First-principles data

HSE06+SOC run on Sr₄AsNTe (space group Cmcm), free carriers (electrons) finished: 300 K Seebeck coefficient when doped to 1e+18 carriers per cubic centimeter = -364 μV K⁻¹, 300 K Seebeck coefficient when doped to 1e+19 carriers per cubic centimeter = -178 μV K⁻¹, 300 K Seebeck coefficient when doped to 1e+20 carriers per cubic centimeter = -54 μV K⁻¹
HSE06+SOC run on Ca2TiO4 (space group I4/mmm), electrons finished: 300 K Seebeck coefficient when doped to 1e+18 carriers per cubic centimeter = -540 μV K⁻¹, 300 K Seebeck coefficient when doped to 1e+19 carriers per cubic centimeter = -342 μV K⁻¹, 300 K Seebeck coefficient when doped to 1e+20 carriers per cubic centimeter = -147 μV K⁻¹, 300 K Seebeck coefficient when doped to 1e+21 carriers per cubic centimeter = -21 μV K⁻¹
r2SCAN+SOC run on WO₃ (space group Pbcm), free carriers (electrons) finished: 300 K Seebeck coefficient when doped to 1e+18 carriers per cubic centimeter = -451 μV K⁻¹, 300 K Seebeck coefficient when doped to 1e+19 carriers per cubic centimeter = -264 μV K⁻¹, 300 K Seebeck coefficient when doped to 1e+20 carriers per cubic centimeter = -128 μV K⁻¹, 300 K Seebeck coefficient when doped to 1e+21 carriers per cubic centimeter = -34 μV K⁻¹
HSE06+SOC run on yavapaiite-type BaGe(PO₄)₂, free carriers (electrons) finished: 300 K Seebeck coefficient when doped to 1e+18 carriers per cubic centimeter = -431 μV K⁻¹, 300 K Seebeck coefficient when doped to 1e+19 carriers per cubic centimeter = -239 μV K⁻¹, 300 K Seebeck coefficient when doped to 1e+20 carriers per cubic centimeter = -88 μV K⁻¹, 300 K Seebeck coefficient when doped to 1e+21 carriers per cubic centimeter = -50 μV K⁻¹
r2SCAN+SOC run on CuNbO₃ (space group P2₁/c), valence-band holes (remark: The undoped crystal's own electrons and holes change the coefficient by 10 μV/K or more up to 10¹⁸ per cm³ at 600 K and up to 10²⁰ at 900 K, and the second set's often at heavier doping and lower temperature too. Those values, of which some even have their sign reversed, hang on the gap, and on giving electrons and holes the same relaxation time. r2SCAN usually makes a gap too narrow. HSE06 gives these bands a gap of 1.80 eV) finished: 300 K Seebeck coefficient when doped to 1e+18 carriers per cubic centimeter = 729 μV K⁻¹, 300 K Seebeck coefficient when doped to 1e+19 carriers per cubic centimeter = 530 μV K⁻¹, 300 K Seebeck coefficient when doped to 1e+20 carriers per cubic centimeter = 333 μV K⁻¹, 300 K Seebeck coefficient when doped to 1e+21 carriers per cubic centimeter = 145 μV K⁻¹
HSE06+SOC run on Ca₃P₃N₇ (space group P2/c), valence-band holes finished: 300 K Seebeck coefficient when doped to 1e+18 carriers per cubic centimeter = 647 μV K⁻¹, 300 K Seebeck coefficient when doped to 1e+19 carriers per cubic centimeter = 449 μV K⁻¹, 300 K Seebeck coefficient when doped to 1e+20 carriers per cubic centimeter = 256 μV K⁻¹, 300 K Seebeck coefficient when doped to 1e+21 carriers per cubic centimeter = 83 μV K⁻¹
HSE06+SOC run on Cs2SiS3 (space group C2/m), holes (remark: The holes are so heavy that they may hop rather than move in bands, which the calculation assumes) finished: 300 K Seebeck coefficient when doped to 1e+18 carriers per cubic centimeter = 705 μV K⁻¹, 300 K Seebeck coefficient when doped to 1e+19 carriers per cubic centimeter = 506 μV K⁻¹, 300 K Seebeck coefficient when doped to 1e+20 carriers per cubic centimeter = 310 μV K⁻¹, 300 K Seebeck coefficient when doped to 1e+21 carriers per cubic centimeter = 121 μV K⁻¹
HSE06+SOC run on half-Heusler NbRhSn, free carriers (electrons) finished: 300 K Seebeck coefficient when doped to 1e+18 carriers per cubic centimeter = -437 μV K⁻¹, 300 K Seebeck coefficient when doped to 1e+19 carriers per cubic centimeter = -245 μV K⁻¹, 300 K Seebeck coefficient when doped to 1e+20 carriers per cubic centimeter = -90 μV K⁻¹, 300 K Seebeck coefficient when doped to 1e+21 carriers per cubic centimeter = -30 μV K⁻¹
r2SCAN+SOC run on CaB₂O₄ (space group Pbcn), valence-band holes finished: 300 K Seebeck coefficient when doped to 1e+18 carriers per cubic centimeter = 678 μV K⁻¹, 300 K Seebeck coefficient when doped to 1e+19 carriers per cubic centimeter = 480 μV K⁻¹, 300 K Seebeck coefficient when doped to 1e+20 carriers per cubic centimeter = 285 μV K⁻¹, 300 K Seebeck coefficient when doped to 1e+21 carriers per cubic centimeter = 113 μV K⁻¹
r2SCAN+SOC run on KCu₃Se₂ (space group C2/m), free carriers (electrons) (remark: The undoped crystal's own electrons and holes change the coefficient by 10 μV/K or more up to 10¹⁸ per cm³ at 600 K and up to 10¹⁹ at 900 K, and the second set's often at heavier doping and lower temperature too. Those values hang on the gap, and on giving electrons and holes the same relaxation time. r2SCAN usually makes a gap too narrow. HSE06 gives these bands a gap of 1.02 eV) finished: 300 K Seebeck coefficient when doped to 1e+18 carriers per cubic centimeter = -289 μV K⁻¹, 300 K Seebeck coefficient when doped to 1e+19 carriers per cubic centimeter = -123 μV K⁻¹, 300 K Seebeck coefficient when doped to 1e+20 carriers per cubic centimeter = -41 μV K⁻¹
HSE06+SOC run on Ti₂GeO₆ (space group Ibam), valence-band holes (remark: The holes are so heavy that they may hop rather than move in bands, which the calculation assumes) finished: 300 K Seebeck coefficient when doped to 1e+18 carriers per cubic centimeter = 731 μV K⁻¹, 300 K Seebeck coefficient when doped to 1e+19 carriers per cubic centimeter = 533 μV K⁻¹, 300 K Seebeck coefficient when doped to 1e+20 carriers per cubic centimeter = 336 μV K⁻¹, 300 K Seebeck coefficient when doped to 1e+21 carriers per cubic centimeter = 154 μV K⁻¹
HSE06+SOC run on cubic HfW₂O₈, valence-band holes (remark: The holes are so heavy that they may hop rather than move in bands, which the calculation assumes) finished: 300 K Seebeck coefficient when doped to 1e+18 carriers per cubic centimeter = 757 μV K⁻¹, 300 K Seebeck coefficient when doped to 1e+19 carriers per cubic centimeter = 558 μV K⁻¹, 300 K Seebeck coefficient when doped to 1e+20 carriers per cubic centimeter = 360 μV K⁻¹, 300 K Seebeck coefficient when doped to 1e+21 carriers per cubic centimeter = 166 μV K⁻¹
HSE06+SOC run on AgAlTeSe (space group I2₁2₁2₁), free carriers (electrons) finished: 300 K Seebeck coefficient when doped to 1e+18 carriers per cubic centimeter = -269 μV K⁻¹, 300 K Seebeck coefficient when doped to 1e+19 carriers per cubic centimeter = -104 μV K⁻¹, 300 K Seebeck coefficient when doped to 1e+20 carriers per cubic centimeter = -28 μV K⁻¹
r2SCAN+SOC run on CaBi₆V₄O₂₀ (space group P-1), free carriers (electrons) (remark: The electrons are so heavy that they may hop rather than move in bands, which the calculation assumes) finished: 300 K Seebeck coefficient when doped to 1e+18 carriers per cubic centimeter = -684 μV K⁻¹, 300 K Seebeck coefficient when doped to 1e+19 carriers per cubic centimeter = -486 μV K⁻¹, 300 K Seebeck coefficient when doped to 1e+20 carriers per cubic centimeter = -288 μV K⁻¹, 300 K Seebeck coefficient when doped to 1e+21 carriers per cubic centimeter = -85 μV K⁻¹
r2SCAN+SOC run on NaInCr₂O₈·2H₂O (space group C2/m), free carriers (electrons) finished: 300 K Seebeck coefficient when doped to 1e+18 carriers per cubic centimeter = -750 μV K⁻¹, 300 K Seebeck coefficient when doped to 1e+19 carriers per cubic centimeter = -551 μV K⁻¹, 300 K Seebeck coefficient when doped to 1e+20 carriers per cubic centimeter = -354 μV K⁻¹, 300 K Seebeck coefficient when doped to 1e+21 carriers per cubic centimeter = -161 μV K⁻¹
r2SCAN+SOC run on Ba₃Sn₂ (space group P4₃2₁2), valence-band holes (remark: The undoped crystal's own electrons and holes change the coefficient by 10 μV/K or more up to 10¹⁹ per cm³ at 600 K and up to 10²⁰ at 900 K, and the second set's often at heavier doping and lower temperature too. Those values, of which some even have their sign reversed, hang on the gap, and on giving electrons and holes the same relaxation time. r2SCAN usually makes a gap too narrow. HSE06 gives these bands a gap of 0.71 eV) finished: 300 K Seebeck coefficient when doped to 1e+18 carriers per cubic centimeter = 660 μV K⁻¹, 300 K Seebeck coefficient when doped to 1e+19 carriers per cubic centimeter = 462 μV K⁻¹, 300 K Seebeck coefficient when doped to 1e+20 carriers per cubic centimeter = 266 μV K⁻¹, 300 K Seebeck coefficient when doped to 1e+21 carriers per cubic centimeter = 82 μV K⁻¹